Computed values

According to HSE06 hybrid DFT, monoclinic BaBiO3 (space group C2/m) has a cell volume V of 328.5 Å³ and a number of atoms in the cell of 20.
According to r²SCAN+SOC, ZrGa2Al (space group I-4m2) has a cell volume V (Z = 2) of 138.1 Å³.
According to r²SCAN+rVV10, ZnGa6SnAs8 (space group F-43m) has a cell volume V of 1479 Å³, a number of atoms in the cell of 64 and a volume per atom of 23.11 Å³.
At the DFT (PBEsol) level, Y2C3N6 (space group C2/m) shows a cell volume V (Z = 2) of 274.3 Å³.
According to BLYP, PtAg2Cu3 (space group P2/m) has a cell volume V (6 atoms) of 92.32 Å³.
At the r2SCAN meta-GGA level, Zn3InGaSe6 (space group R3) shows a cell volume V (hexagonal axes, 33 atoms) of 818.2 Å³.
At the r2SCAN meta-GGA level, KNO3 phase II shows a cell volume V (Z = 4) of 310.4 Å³.
According to DFT (PBEsol), MgNiO2 (space group R-3m) has a cell volume V (hexagonal axes, 12 atoms) of 109.2 Å³.
According to DFT-LDA, rock-salt LiCl has a cell volume V of 123.1 Å³ and a number of atoms in the cell of 8.
According to MS0, Hf2Al (space group P63/mmc) has a cell volume V (6 atoms) of 116.2 Å³ and a volume per atom of 19.37 Å³.
At the optB88-vdW level, In5P3As2 (space group Imm2) shows a cell volume V of 551.9 Å³, a number of formula units Z of 2 and a volume per atom of 27.60 Å³.
At the r2SCAN meta-GGA level, Ni4CuSn (space group C2/m) shows a cell volume V of 144.9 Å³ and a number of formula units Z of 2.